- Ba8RhAu2Sn (P2/m): r2SCAN worst-axis resistivity scaling figure of merit ρ0 × λ 56.2 ×10⁻¹⁶ Ω m²
- NiFe (R-3m): r²SCAN+rVV10 (remark: doubtful: it includes the strain energy of another functional's geometry) total-energy difference E − E_P42/mmc 88.67 meV/atom
- TlInSeCl6 (No. 82), in the TlInSeBr6 lattice: PBEsol (remark: without LO-TO splitting) highest-frequency Γ mode without LO–TO splitting 272 cm^-1
- Ga3AlO6 (R-3): r2SCAN electronic dielectric constant 3.75, lattice contribution to the static dielectric constant 9.31, n 1.94, double refraction 0.025, sub-gap reflectivity R 0.102, optical polarizability 10.7 Å³ per formula unit
- intermetallic Y3Zr7Ir4 (No. 12): r2SCAN worst-axis resistivity scaling figure of merit ρ0 × λ 35.6 ×10⁻¹⁶ Ω m²
- In4As3P (No. 25), Sn(In), Wyckoff position 1a at (0, 0, 0), chemical potentials most favourable to the defect: r²SCAN+rVV10 with HSE06 band edges energy of defect formation with the Fermi level at the gap centre -0.24 eV
- yttrium chromium silver carbide (Y2CrAgC) (No. 123), Zr(Y), 1 out of 12: PBEsol ΔE_sub 0.17 eV
- Ni5Cr(PO4)6 (No. 146): r²SCAN+U basal-plane hole effective mass 25 mₑ
- lutetium titanium oxide (Lu2TiO5) (No. 15): r2SCAN average Bader charge of Lu 2.19 e, average Bader charge of Ti 2.37 e, average Bader charge of O -1.35 e
- AsOF (No. 4), (010) biaxial strain, ε = -0.5%: HSE06+BSE Eb^exc of the direct-exciton ground state 1.180 eV, EX (lowest bright state) 4.429 eV, refractive index at 589 nm including excitonic effects 1.965
- niobium (111)/Mg4Ta2O9 (0001): r²SCAN+rVV10 minimum atom–atom distance between film and substrate 2.16 Å, interface dipole potential step ΔV 1.78 eV
- W3Mo5 (Pmm2): r2SCAN elastic stiffness constant C44 171 GPa, elastic stiffness constant C55 121 GPa, elastic stiffness constant C66 123 GPa